First-principles data

tetragonal Nb<sub>5</sub>SiAs<sub>2</sub> (I4/mcm)
functional: r2SCAN
unit cell volume: 520.6 Å³
number of formula units Z: 4

ScAlIn2O6 (Cm)
functional: PBEsol
unit-cell volume (Z = 2): 236.7 Å³

Zr3InN (Pm-3m)
functional: LDA
unit-cell volume: 87.42 Å³
number of atoms in the cell: 5

monoclinic MnRh<sub>3</sub>Ga<sub>2</sub> (P2/m)
functional: r2SCAN
cell volume: 81.98 Å³
number of atoms in the cell: 6
volume per atom: 13.66 Å³

cubic AlGa<sub>3</sub>N<sub>4</sub> (P-43m)
functional: PBEsol
cell volume V: 89.20 Å³
number of formula units Z: 1

trigonal Sc<sub>3</sub>In<sub>2</sub>AlN<sub>6</sub> (P3m1)
functional: PBEsol
conventional cell volume: 134.1 Å³
number of formula units Z: 1

Ta2Co3IrGa2 (P-4m2)
functional: r2SCAN
cell volume V (8 atoms): 109.2 Å³

LBO (lithium triborate)
functional: r2SCAN
cell volume: 319.7 Å³
number of atoms in the cell: 36

orthorhombic IrPt<sub>2</sub>Cu<sub>3</sub> (Pmmm)
functional: HSE06
cell volume V: 80.99 Å³
number of atoms in the cell: 6
volume per atom: 13.50 Å³

t-lithium iron(III) oxide (Pna2<sub>1</sub>)
functional: HSE06
conventional cell volume (Z = 4): 176.8 Å³

rock-salt cerium monoxide
functional: r2SCAN
volume of the conventional unit cell (Z = 4): 122.6 Å³

rhombohedral magnesium hafnate (R3c)
functional: r²SCAN+rVV10
cell volume V (hexagonal axes, 30 atoms): 338.1 Å³

rhombohedral InNbCS (R3m)
functional: PET-OMat-S (machine-learned potential)
unit cell volume (hexagonal axes): 214.0 Å³
number of formula units Z: 3

orthorhombic Li<sub>2</sub>VAlO<sub>4</sub> (Pmmn)
functional: CHGNet 0.3.0 (machine-learned potential)
volume of the conventional unit cell (Z = 2): 163.5 Å³

Ra3Ba5Pb4 (Pm)
functional: r²SCAN+rVV10
volume of the unit cell: 547.6 Å³
number of atoms in the cell: 12
volume per atom: 45.63 Å³

orthorhombic WAlO<sub>4</sub> (Cmmm)
functional: r²SCAN+rVV10
unit cell volume: 118.1 Å³
number of formula units Z: 2